Computed values

## CoAlCl$_6$, Rh incorporated on the Co sublattice in a sheet, 1 in 4
MACE-MPA-0 (machine-learned potential) results
substitution energy E$_{sub}$: -0.36 eV

## TaNbN (space group P4/nmm)
DFT-PBEsol results
elastic stiffness constant C$_{33}$: 430.4 GPa
elastic stiffness constant C$_{44}$: 95.60 GPa
polycrystalline Poisson's ratio ν (Hill average): 0.306
polycrystalline longitudinal sound velocity: 5.953 km/s
transverse wave speed c$_T$ in a polycrystalline solid: 3.147 km/s
Debye temperature from elastic constants: 447.1 K

## monoclinic CrSiF$_6$·4H$_2$O (space group P2$_1$/c)
r²SCAN+U+rVV10 shifted to the HSE06 gap results
n (λ = 589 nm, E at 30° to a): 1.41
b-axis refractive index at 589 nm: 1.44
n (λ = 589 nm, E at 15° to c): 1.45

## rhombohedral TlSbF$_6$ (space group R$\bar{3}$m)
DFT-r2SCAN results
E$_{form}$: -2.47 eV per atom

## Ni2AlGe3 (space group C2221)
DFT-r2SCAN results
C44: 78.3 GPa
C55: 90.6 GPa
C66: 76.8 GPa

## monoclinic Ag$_2$Ga$_2$TeSe$_3$ (space group C2), Ga vacancy
r²SCAN+rVV10 with HSE06 band edges results
remark: further charges may be stable
unpaired electron number in the q = +2 state: 1
unpaired electron number in the q = 0 state: 1
unpaired electron number in the q = -1 state: 2
unpaired electron number in the q = -2 state: 1
unpaired electron number in the q = -3 state: 0.00

## Ga8SbAs7 (space group F-43m)
DFT-r2SCAN results
fixed-lattice dE_VBM/dT at 300 K: 0.15 meV/K
zero-point renormalization of the valence band maximum at fixed lattice parameters: 20 meV
fixed-lattice ΔE$_{VBM}$(300 K): 52 meV

## monoclinic ordered Mg$_{0.125}$Zn$_{0.875}$O (space group Cm), (021)-oriented surface, top layer MgZn$_3$O$_4$, then Zn$_4$O$_4$ and, on the other side, top layer Zn$_4$O$_4$, then MgZn$_3$O$_4$
DFT-r2SCAN results
average surface formation energy: 1.16 J m⁻²
occupied surface-state energy referenced to the valence band top: 0.30 eV
mean tensile surface stress averaged over in-plane directions: -1.3 N/m

## Sr2NF (space group Fd-3m), C on N's site
r²SCAN with HSE06 band edges results
remark: further charges may be stable
unpaired electron number in the q = +1 state: 2
unpaired electron number in the q = 0 state: 1
unpaired electron number in the q = -1 state: 0.00

## triclinic CuZnCl$_4$ (space group P$\bar{1}$)
DFT-HSE06 results
calculated band gap E$_g$: 2.95 eV

## monoclinic C$_5$H$_{11}$N (space group P2$_1$/c)
r²SCAN+rVV10 results
distance to the convex hull: 78 meV per atom
energy of cohesion: 4.22 eV per atom
mass density: 1.12 g/cm3

## beta-AuSe, holes
r²SCAN with spin–orbit coupling results
remark: The undoped crystal's own electrons and holes change the coefficient by 10 μV/K or more up to 10²⁰ per cm³ at 300 K, up to 10²⁰ at 600 K and up to 10²⁰ at 900 K, and the second set's often at heavier doping and lower temperature too. Those values, of which some even have their sign reversed, hang on the overlap, and on giving electrons and holes the same relaxation time. r2SCAN can close a real gap. HSE06 gives these bands a gap of 0.15 eV
highest power factor normalised by the relaxation time at 300 K: 8.5 ×10¹⁰ W/(m K² s)
highest power factor normalised by the relaxation time at 600 K: 24 ×10¹⁰ W/(m K² s)
highest power factor normalised by the relaxation time at 900 K: 40 ×10¹⁰ W/(m K² s)

## orthorhombic PbB$_2$S$_4$ (space group Cccm)
DFT-r2SCAN results
mean Bader effective charge Q$_B$ of Pb: 1.18 e
mean Bader effective charge Q$_B$ of B: 1.64 e
mean Bader effective charge Q$_B$ of S: -1.11 e

## rhombohedral Ge$_4$MgSSe$_4$ (space group R3m)
rVV10 results
remark: doubtful: it includes the strain energy of another functional's geometry
E$_{form}$: -0.46 eV per atom

## Rb3Ac2BiSe6 (space group C2/m)
r²SCAN+rVV10 shifted to the HSE06 gap results
direct absorption onset at α = 1 μm⁻¹: 3.63 eV
calculated onset–gap separation (E$_{onset}$ − E$_{gap}$): 0.13 eV
direct absorption onset at α = 10 μm⁻¹: 3.67 eV
α at 589 nm (direct transitions only): 0.00 per μm
photovoltaic efficiency limit of a 0.5 μm film from direct optical transitions: 0.7 %

## HfMoO4 (space group I41/amd), (110) surface, 7.0 Å film
DFT-PBEsol results
remark: doubtful: two programs disagree under PBEsol
surface energy σ: 1.42 J m⁻²